Simulation summary

Ca3 Mg1 O4 (Cmmm, #65) by r2SCAN meta-GGA → Pugh's ductility index (B/G) 1.49, longitudinal wave speed cL 8.33 km s⁻¹, transverse speed of sound 4.96 km s⁻¹, average sound velocity 5.49 km s⁻¹, Debye temperature 700 K, minimum lattice thermal conductivity κ_min 1.9 W/mK
Ba3 Nb1 O8 Sr3 (R-3m, #166) by r2SCAN meta-GGA (remark: metallic, and in good metals electrons carry most of the heat) → Pugh's ductility index (B/G) 1.79, longitudinal wave speed cL 5.09 km s⁻¹, transverse speed of sound 2.88 km s⁻¹, average sound velocity 3.20 km s⁻¹, Debye temperature 357 K, minimum lattice thermal conductivity κ_min 0.85 W/mK
Hf1 Sn2 Zr3 (P-4m2, #115) by r2SCAN meta-GGA (remark: metallic, and in good metals electrons carry most of the heat) → Pugh's ductility index (B/G) 2.84, longitudinal wave speed cL 4.35 km s⁻¹, transverse speed of sound 2.13 km s⁻¹, average sound velocity 2.39 km s⁻¹, Debye temperature 251 K, minimum lattice thermal conductivity κ_min 0.59 W/mK
Pd6Al5 (Immm) by r2SCAN meta-GGA (remark: metallic, and in good metals electrons carry most of the heat) → Pugh's ductility index (B/G) 3.60, longitudinal wave speed cL 5.14 km s⁻¹, transverse speed of sound 2.31 km s⁻¹, average sound velocity 2.61 km s⁻¹, Debye temperature 316 K, minimum lattice thermal conductivity κ_min 0.90 W/mK
Ni3 O6 Pt1 (R3, #146) by r2SCAN+U → Pugh's ductility index (B/G) 2.37, longitudinal wave speed cL 6.23 km s⁻¹, transverse speed of sound 3.24 km s⁻¹, average sound velocity 3.62 km s⁻¹, Debye temperature 502 K, minimum lattice thermal conductivity κ_min 1.5 W/mK
Nb9 O25 W1 (C2, #5) by r2SCAN+U → Pugh's ductility index (B/G) 2.40, longitudinal wave speed cL 7.19 km s⁻¹, transverse speed of sound 3.72 km s⁻¹, average sound velocity 4.16 km s⁻¹, Debye temperature 517 K, minimum lattice thermal conductivity κ_min 1.4 W/mK
Hf1 Mg2 O6 Sn1 (R3, #146) by r2SCAN meta-GGA → Pugh's ductility index (B/G) 1.76, longitudinal wave speed cL 6.87 km s⁻¹, transverse speed of sound 3.91 km s⁻¹, average sound velocity 4.34 km s⁻¹, Debye temperature 577 K, minimum lattice thermal conductivity κ_min 1.6 W/mK
C4 Ir1 La3 (C2/m, #12) by r2SCAN meta-GGA (remark: metallic, and in good metals electrons carry most of the heat) → Pugh's ductility index (B/G) 2.98, longitudinal wave speed cL 4.38 km s⁻¹, transverse speed of sound 2.11 km s⁻¹, average sound velocity 2.37 km s⁻¹, Debye temperature 269 K, minimum lattice thermal conductivity κ_min 0.70 W/mK